DFT (r2SCAN) run on Ni2RuRh (space group I-4m2) finished: reflectance at 450 nm = 75 %, reflectance at 550 nm = 78 %, reflectance at 633 nm = 79 %, reflectance at 650 nm = 78 %
DFT (PBEsol) run on aluminum tin selenide AlSnSe2 (space group #140) finished: elastic stiffness coefficient c33 = 99.33 GPa, elastic stiffness coefficient c44 = 12.99 GPa, maximum zone-centre phonon frequency ω_max of the modelled cell = 402.3 1/cm, VRH Poisson's ratio = 0.336, v_L (polycrystal) = 3.418 km/s, polycrystalline transverse sound velocity = 1.697 km/s
hybrid DFT (HSE06) run on actinium nickel plutonium oxide AcNiPuO6 (space group #149) finished: largest unsigned sphere-projected magnetic moment among nickel sites = 1.70 μ_B, largest unsigned sphere-projected magnetic moment among plutonium sites = 1.34 μ_B, largest unsigned sphere-projected magnetic moment among oxygen sites = 0.14 μ_B
r²SCAN+rVV10 run on Y2TeSe (space group #194) finished: DOS at the Fermi level (SOC included) = 0.27 per eV per atom
r²SCAN+rVV10 run on C28H30MnN6O8S2 (space group #2) finished: opposite-spin valence band edge below the VBM = 1.48 eV, opposite-spin conduction band edge above the CBM = 0.00 eV
MS-B86bl run on Cs2LiPO4 (space group Cmc21), neutral H interstitial, 32-atom cell, from the pure elements (remark: doubtful: it includes the strain energy of another functional's geometry) finished: defect formation enthalpy ΔH_f = 3.7 eV
DFT (PBEsol) run on Pt3Ir2CuAl6 (space group Cmmm) finished: atomic volume = 14 Å^3/atom
DFT (r2SCAN) run on intermetallic ScMnPd14 (space group #123) finished: Sc 3d projected DOS at the Fermi level (states/eV per Sc atom) = 0.16, Mn 3d projected DOS at the Fermi level (states/eV per Mn atom) = 0.13, Pd 4d projected DOS at the Fermi level (states/eV per Pd atom) = 1.03
r²SCAN+rVV10 run on BiN3S4Cl4 (space group P-1) finished: energy above the hull (EAH) = 232 meV per atom, cohesive energy per atom = 3.11 eV per atom, ρ = 3.04 g/cm3, formation enthalpy with spin-orbit coupling = -0.199 eV per atom
DFT (r2SCAN) run on CaNbVO6 (space group P-31c) finished: avg. Bader vol. (Ca) = 12.3 Å³, avg. Bader vol. (Nb) = 8.9 Å³, avg. Bader vol. (V) = 6.1 Å³, avg. Bader vol. (O) = 14.2 Å³
r²SCAN+rVV10 run on CrRhTe4 (space group P2/m) finished: B_0 = 48 GPa
r²SCAN with spin–orbit coupling run on yttrium indium hafnium selenide Y3In3HfSe8 (space group #166), electrons (remark: The undoped crystal's own electrons and holes change the coefficient by 10 μV/K or more up to 10¹⁹ per cm³ at 600 K and up to 10¹⁹ at 900 K, and the second set's often at heavier doping and lower temperature too. Those values, of which some even have their sign reversed, hang on the gap, and on giving electrons and holes the same relaxation time. r2SCAN usually makes a gap too narrow. HSE06 gives these bands a gap of 0.60 eV) finished: thermopower at 600 K for a doping level of 1e+18 cm⁻³ = -5 μV K⁻¹, thermopower at 600 K for a doping level of 1e+19 cm⁻³ = -335 μV K⁻¹, thermopower at 600 K for a doping level of 1e+20 cm⁻³ = -179 μV K⁻¹, thermopower at 600 K for a doping level of 1e+21 cm⁻³ = -54 μV K⁻¹
r²SCANh run on Cs3Nb2AsSe11 (space group #9) finished: formation energy from the elements = -0.9 eV per atom
HSE06 with spin–orbit coupling run on SrB4O7 (space group #31), electrons finished: thermopower at 600 K for a doping level of 1e+18 cm⁻³ = -620 μV K⁻¹, thermopower at 600 K for a doping level of 1e+19 cm⁻³ = -423 μV K⁻¹, thermopower at 600 K for a doping level of 1e+20 cm⁻³ = -235 μV K⁻¹, thermopower at 600 K for a doping level of 1e+21 cm⁻³ = -98 μV K⁻¹
DFT (r2SCAN) run on platinum indium fluoride PtInF7 (space group #14) finished: energy above the hull (EAH) = 0.0 meV per atom, cohesive energy per atom = 3.65 eV per atom, ρ = 6.41 g/cm3, formation enthalpy with spin-orbit coupling = -2.085 eV per atom
HSE06 with spin–orbit coupling run on Sr2GeO4 (space group P21/c), holes (remark: The holes are so heavy that they may hop rather than move in bands, which the calculation assumes) finished: thermopower at 900 K for a doping level of 1e+18 cm⁻³ = 837 μV K⁻¹, thermopower at 900 K for a doping level of 1e+19 cm⁻³ = 639 μV K⁻¹, thermopower at 900 K for a doping level of 1e+20 cm⁻³ = 440 μV K⁻¹, thermopower at 900 K for a doping level of 1e+21 cm⁻³ = 242 μV K⁻¹
DFT (r2SCAN) run on TiRhCoSn (space group F-43m) (remark: not the ground state) finished: net magnetic moment μ = 0.5 μB/atom
DFT (r2SCAN) run on Al4C2SSe (space group #82) finished: elastic stiffness coefficient c13 = 87.90 GPa, elastic stiffness coefficient c33 = 172.4 GPa, elastic stiffness coefficient c44 = 100.6 GPa, VRH Poisson's ratio = 0.244, v_L (polycrystal) = 8.149 km/s, polycrystalline transverse sound velocity = 4.744 km/s
DFT (r2SCAN) run on Y6GeP2Se3 (space group #12) finished: rigidity modulus = 54.6 GPa, E = 134 GPa, transverse contraction ratio = 0.23, ρ = 5.23 g/cm3, B = 81.2 GPa, universal anisotropy factor A_U = 0.57
DFT (r2SCAN) run on TiCoPt (space group Cmcm) finished: ρλ figure of merit along the worst transport axis = 43.9 ×10⁻¹⁶ Ω m²
DFT (r2SCAN) run on TaW (space group Fd-3m), wavelength: 633, thickness: 10 finished: C* (CIE L*C*h) = 2, solar absorptance of a flat surface = 36 %, visible light transmittance of a film 10 nm thick = 21 %, photon-energy span of the hyperbolic band = 0.00 eV, absolute reflectance anisotropy between polarizations at 633 nm = 0 points
DFT (r2SCAN) run on intermetallic Hf4AuZn3 (space group #25) finished: computed energy gap = 0.0 eV
a learned potential (on structures that it relaxed and DFT didn't) run on magnesium indium tantalum oxide Mg2InTaO6 (space group #146), ion: Cu, by: interstitial, directions: 1 finished: lowest barrier to long-range interstitial Cu migration from a machine-learned interatomic potential = 0.84 eV
GAM run on intermetallic WPt2 (space group #139) finished: minimum optical phonon frequency ω_min at the Γ point (imaginary modes negative) = 124.2 1/cm